Simulation summary

r2SCAN gives Ni12 P7 Zr2 (space group P-6, no. 174) a product of λ and the phonons' mean square energy in r2SCAN of 138 meV² and a logarithmic mean energy of the phonons that couple of 17.9 meV.